First-principles data

When ScTaPd6 (P4/mmm) is calculated with r2SCAN, the elastic constant C11 is 282 GPa, the elastic constant C12 is 148 GPa, the elastic constant C13 is 144 GPa, the elastic constant C33 is 280 GPa, the elastic constant C44 is 108 GPa and the elastic constant C66 is 113 GPa.

When InTe2 (Cmcm) is calculated with r2SCAN+rVV10 (remark: elastically unstable), the elastic constant C11 is 72.1 GPa, the elastic constant C12 is 30.7 GPa, the elastic constant C13 is 23.8 GPa, the elastic constant C22 is 44.4 GPa, the elastic constant C23 is 41.0 GPa and the elastic constant C33 is 113 GPa.

When Sc4In5Ga2 (P2/m) is calculated with r2SCAN, the elastic constant C44 is 64.9 GPa, the elastic constant C55 is 29.6 GPa, the elastic constant C66 is 67.6 GPa, the elastic constant C15 is -5.1 GPa, the elastic constant C25 is -1.2 GPa and the elastic constant C35 is 8.1 GPa.

When Cr3Pt5 (Cmmm) is calculated with r2SCAN, the elastic constant C44 is 134 GPa, the elastic constant C55 is 135 GPa and the elastic constant C66 is 144 GPa.

When CaLaIrGa (Amm2) is calculated with r2SCAN, the elastic constant C11 is 102 GPa, the elastic constant C12 is 54.1 GPa, the elastic constant C13 is 48.9 GPa, the elastic constant C22 is 90.1 GPa, the elastic constant C23 is 41.5 GPa and the elastic constant C33 is 79.1 GPa.

When CaAuInAl (C2/m) is calculated with r2SCAN, the elastic constant C44 is 61.1 GPa, the elastic constant C55 is 46.4 GPa, the elastic constant C66 is 34.3 GPa, the elastic constant C15 is -4.5 GPa, the elastic constant C25 is 3.6 GPa and the elastic constant C35 is 0.7 GPa.

We ran r2SCAN+rVV10 on C8H16CuN8Pt (P-1) and found that its elastic constant C11 is 26.1 GPa, its elastic constant C12 is 9.5 GPa, its elastic constant C13 is 12.0 GPa, its elastic constant C22 is 15.8 GPa, its elastic constant C23 is 10.1 GPa and its elastic constant C33 is 25.4 GPa.

When Pd6InAl (P4/mmm) is calculated with r2SCAN, the elastic constant C11 is 193 GPa, the elastic constant C12 is 159 GPa, the elastic constant C13 is 158 GPa, the elastic constant C33 is 194 GPa, the elastic constant C44 is 76.0 GPa and the elastic constant C66 is 77.9 GPa.

We ran r2SCAN on Mn4Ir2GaSi (P-4m2) and found that its elastic constant C11 is 257 GPa, its elastic constant C12 is 115 GPa, its elastic constant C13 is 129 GPa, its elastic constant C33 is 232 GPa, its elastic constant C44 is 102 GPa and its elastic constant C66 is 109 GPa.

When Ca2YNi4Ga2 (C2/m) is calculated with r2SCAN, the elastic constant C46 is 11.5 GPa.

We ran r2SCAN+rVV10 on NbMoSe4 (P-6m2) and found that its elastic constant C11 is 167 GPa, its elastic constant C12 is 49.8 GPa, its elastic constant C13 is 10.8 GPa, its elastic constant C33 is 49.2 GPa and its elastic constant C44 is 11.4 GPa.

We ran r2SCAN on RhPd2In3 (P4/mmm) and found that its elastic constant C13 is 135 GPa, its elastic constant C33 is 163 GPa, its elastic constant C44 is 66.3 GPa and its elastic constant C66 is 63.0 GPa.

We ran r2SCAN on La2Ti2O5Se2 (C2/m) and found that its elastic constant C44 is 43.0 GPa, its elastic constant C55 is 42.6 GPa, its elastic constant C66 is 15.9 GPa, its elastic constant C15 is -6.0 GPa, its elastic constant C25 is -0.9 GPa and its elastic constant C35 is -5.6 GPa.

When Sr4SiP4 (P4_2/nmc) is calculated with r2SCAN+rVV10, the elastic constant C11 is 94.1 GPa, the elastic constant C12 is 40.9 GPa, the elastic constant C13 is 28.5 GPa, the elastic constant C33 is 96.0 GPa, the elastic constant C44 is 29.4 GPa and the elastic constant C66 is 46.3 GPa.

When CaSc4Zn5 (P4/mmm) is calculated with r2SCAN, the elastic constant C11 is 106 GPa, the elastic constant C12 is 52.4 GPa, the elastic constant C13 is 51.0 GPa, the elastic constant C33 is 110 GPa, the elastic constant C44 is 60.2 GPa and the elastic constant C66 is 68.3 GPa.

When C10H6N2O2 (P-1) is calculated with r2SCAN+rVV10, the elastic constant C11 is 17.2 GPa, the elastic constant C12 is 9.0 GPa, the elastic constant C13 is 10.6 GPa, the elastic constant C22 is 32.9 GPa, the elastic constant C23 is 12.6 GPa and the elastic constant C33 is 22.5 GPa.